Calculated properties

According to PBE, LaRu2Ge2 (I4/mmm) has a unit cell volume (Z = 2) of 192.7 Å³ and a volume per atom of 19.27 Å³.

According to PBEsol, Ge5STe4 (R-3m) has a unit cell volume (hexagonal axes, 30 atoms) of 728.0 Å³.

According to HSE06, ZnAl2SiN4 (I-42m) has a unit cell volume (Z = 2) of 165.0 Å³ and a volume per atom of 10.31 Å³.

According to MACE-MPA-0 (machine-learned potential), LiIr2Ge2 (I4/mmm) has a unit cell volume (10 atoms) of 173.8 Å³.

According to PBE, YScAl2N4 (Pmm2) has a unit cell volume of 87.58 Å³ and a number of atoms in the cell of 8.

According to PET-OMat-S (machine-learned potential), HfMnRuRh (F-43m) has a unit cell volume (16 atoms) of 248.0 Å³.

At the AM05 level, Hf2Sn2O (P4/mmm) shows a unit cell volume of 94.92 Å³, a number of atoms in the cell of 5 and a volume per atom of 18.98 Å³.

At the r2SCAN+rVV10 level, CsAgCd2Te3 (Ama2) shows a unit cell volume (28 atoms) of 1022 Å³.